Mg4NiPt5 (P4/mmm) | r2SCAN | plasma frequency: 5.96 eV | RMS Fermi velocity: 6.77 ×10⁵ m/s | ρλ: 12.1 ×10⁻¹⁶ Ω m² | minimum plasma frequency: 5.30 eV | ωp,max: 6.26 eV | electrical resistivity times electron mean free path (ρ·λ) for transport along the best axis: 10.5 ×10⁻¹⁶ Ω m²
Ti₄AgBi (Cmmm, No. 65) | r2SCAN | plasma frequency: 2.66 eV | RMS Fermi velocity: 3.03 ×10⁵ m/s | ρλ: 23.6 ×10⁻¹⁶ Ω m² | minimum plasma frequency: 1.13 eV | ωp,max: 3.18 eV | electrical resistivity times electron mean free path (ρ·λ) for transport along the best axis: 16.1 ×10⁻¹⁶ Ω m²
Ca₂AuGa₇ (P-4m2, No. 115) | r2SCAN | plasma frequency: 4.85 eV | RMS Fermi velocity: 8.81 ×10⁵ m/s | ρλ: 19.5 ×10⁻¹⁶ Ω m² | minimum plasma frequency: 2.45 eV | ωp,max: 5.68 eV | electrical resistivity times electron mean free path (ρ·λ) for transport along the best axis: 14.6 ×10⁻¹⁶ Ω m²
Sc₆AlBi₂ (P-62m, No. 189) | r2SCAN | plasma frequency: 1.64 eV | RMS Fermi velocity: 1.85 ×10⁵ m/s | ρλ: 39.0 ×10⁻¹⁶ Ω m² | minimum plasma frequency: 1.41 eV | ωp,max: 2.02 eV | electrical resistivity times electron mean free path (ρ·λ) for transport along the best axis: 27.4 ×10⁻¹⁶ Ω m²
La6Sb2Se3S (C2/m) | r2SCAN+rVV10 | plasma frequency: 2.95 eV | RMS Fermi velocity: 4.73 ×10⁵ m/s | ρλ: 28.3 ×10⁻¹⁶ Ω m² | minimum plasma frequency: 2.74 eV | ωp,max: 3.07 eV | electrical resistivity times electron mean free path (ρ·λ) for transport along the best axis: 26.8 ×10⁻¹⁶ Ω m²
Ba₄Mg₃Ag₂ (C2/m, No. 12) | r2SCAN | plasma frequency: 2.16 eV | RMS Fermi velocity: 2.88 ×10⁵ m/s | ρλ: 34.8 ×10⁻¹⁶ Ω m² | minimum plasma frequency: 1.67 eV | ωp,max: 2.70 eV | electrical resistivity times electron mean free path (ρ·λ) for transport along the best axis: 24.7 ×10⁻¹⁶ Ω m²
Hf₃Co₂Ir (P4/mmm, No. 123) | r2SCAN | plasma frequency: 4.21 eV | RMS Fermi velocity: 4.56 ×10⁵ m/s | ρλ: 13.5 ×10⁻¹⁶ Ω m² | minimum plasma frequency: 2.98 eV | ωp,max: 4.71 eV | electrical resistivity times electron mean free path (ρ·λ) for transport along the best axis: 11.1 ×10⁻¹⁶ Ω m²
CaMgAg₆ (Pmm2, No. 25) | r2SCAN | plasma frequency: 6.15 eV | RMS Fermi velocity: 9.43 ×10⁵ m/s | ρλ: 12.8 ×10⁻¹⁶ Ω m² | minimum plasma frequency: 5.40 eV | ωp,max: 6.80 eV | electrical resistivity times electron mean free path (ρ·λ) for transport along the best axis: 11.0 ×10⁻¹⁶ Ω m²
CaY₂Pd₉ (P4/mmm, No. 123) | r2SCAN | plasma frequency: 4.03 eV | RMS Fermi velocity: 4.30 ×10⁵ m/s | ρλ: 15.7 ×10⁻¹⁶ Ω m² | minimum plasma frequency: 3.82 eV | ωp,max: 4.13 eV | electrical resistivity times electron mean free path (ρ·λ) for transport along the best axis: 15.0 ×10⁻¹⁶ Ω m²
Sr2Ag5Ga5 (Pmmm) | r2SCAN | plasma frequency: 5.53 eV | RMS Fermi velocity: 8.17 ×10⁵ m/s | ρλ: 14.2 ×10⁻¹⁶ Ω m² | minimum plasma frequency: 4.80 eV | ωp,max: 6.04 eV | electrical resistivity times electron mean free path (ρ·λ) for transport along the best axis: 12.6 ×10⁻¹⁶ Ω m²
Pd2GeSb (Pmc21) | r2SCAN | plasma frequency: 5.70 eV | RMS Fermi velocity: 7.63 ×10⁵ m/s | ρλ: 12.2 ×10⁻¹⁶ Ω m² | minimum plasma frequency: 4.85 eV | ωp,max: 6.42 eV | electrical resistivity times electron mean free path (ρ·λ) for transport along the best axis: 9.66 ×10⁻¹⁶ Ω m²
MgRuBi (P4/nmm, No. 129) | r2SCAN | plasma frequency: 3.48 eV | RMS Fermi velocity: 4.00 ×10⁵ m/s | ρλ: 17.2 ×10⁻¹⁶ Ω m² | minimum plasma frequency: 2.61 eV | ωp,max: 3.84 eV | electrical resistivity times electron mean free path (ρ·λ) for transport along the best axis: 14.9 ×10⁻¹⁶ Ω m²
Hf₄Ni₃Rh (Pmm2, No. 25) | r2SCAN | plasma frequency: 3.47 eV | RMS Fermi velocity: 3.38 ×10⁵ m/s | ρλ: 14.8 ×10⁻¹⁶ Ω m² | minimum plasma frequency: 3.34 eV | ωp,max: 3.56 eV | electrical resistivity times electron mean free path (ρ·λ) for transport along the best axis: 14.4 ×10⁻¹⁶ Ω m²
Y3Pd2Ag (Cmmm) | r2SCAN | plasma frequency: 5.58 eV | RMS Fermi velocity: 6.26 ×10⁵ m/s | ρλ: 10.3 ×10⁻¹⁶ Ω m² | minimum plasma frequency: 5.19 eV | ωp,max: 5.80 eV | electrical resistivity times electron mean free path (ρ·λ) for transport along the best axis: 9.60 ×10⁻¹⁶ Ω m²
V12Sn3Sb (Pmmm) | r2SCAN | plasma frequency: 1.14 eV | RMS Fermi velocity: 1.10 ×10⁵ m/s | ρλ: 45.1 ×10⁻¹⁶ Ω m² | minimum plasma frequency: 1.02 eV | ωp,max: 1.30 eV | electrical resistivity times electron mean free path (ρ·λ) for transport along the best axis: 36.0 ×10⁻¹⁶ Ω m²
HfCoAl4 (Pmma) | r2SCAN | plasma frequency: 3.13 eV | RMS Fermi velocity: 3.22 ×10⁵ m/s | ρλ: 17.6 ×10⁻¹⁶ Ω m² | minimum plasma frequency: 2.87 eV | ωp,max: 3.47 eV | electrical resistivity times electron mean free path (ρ·λ) for transport along the best axis: 14.6 ×10⁻¹⁶ Ω m²